Simulation summary

Formula & Space group & Method & Remark & Result \\
\hline
thorium nickel silicide ThNi$_2$Si$_2$ & I4/mmm & r2SCAN meta-GGA & - & magnetic moment per formula unit 0.00 μB \\
thallium iron chloride TlFeCl$_6$ & R$\bar{3}$ & r2SCAN+U & - & total spin moment per formula unit 0.00 μB \\
titanium vanadium chromium nitride Ti$_3$VCr$_2$N$_6$ & C2/m & HSE06 hybrid DFT & another spin order may be lower & net moment per formula unit 7.00 μB \\
Sc$_3$GaCN & P$\bar{3}$m1 & r2SCAN meta-GGA & - & net moment 0.25 μB/formula unit \\
lead vanadium selenide PbVSe$_3$ & Pm$\bar{3}$m & DFT (PBEsol) & not the ground state; doubtful & net moment per formula unit 1.22 μB \\
Ba2RuNbO6 & Fm-3m & SCAN & - & net magnetic moment 1.0 μB per formula unit \\
Sr-Ag-Ga compound SrAgGa$_6$ & P4/mmm & r2SCAN meta-GGA & - & total magnetic moment 0.00 μB per formula unit \\
BaPt4Si6P6 & R-3 & r2SCAN+rVV10 & - & total magnetic moment per formula unit 0.00 μB \\
NbFeIrGa & F-43m & r2SCAN meta-GGA & - & total spin moment per formula unit 0.00 μB \\
MnGeSe$_4$ & P2/m & rVV10 & other calculations of this phase find no net moment & total magnetization per formula unit 2.65 μ_B \\
FeAu & P4/nmm & DFT (PBEsol) & - & total magnetic moment per formula unit 2.68 μB \\
Cs2NaGdF6 & Fm-3m & r2SCAN meta-GGA & - & net magnetic moment 7.0 μB per formula unit \\
W-Co-Cu compound WCoCu$_4$ & F$\bar{4}$3m & DFT (PBEsol) & another spin order may be lower & total spin moment 0.74 μB/formula unit \\
wolframite-type manganese(II) molybdate & - & HSEsol & in its own antiferromagnetic order & total spin moment per formula unit 0.00 μB \\
potassium cobalt molybdenum sulfide KCoMoS$_3$ & P2$_1$/m & r2SCAN meta-GGA & - & magnetic moment per formula unit 0.00 μB \\
strontium iron manganese silicide SrFeMnSi$_2$ & I$\bar{4}$m2 & DFT (PBEsol) & another spin order may be lower & total magnetization per formula unit 2.64 μ_B \\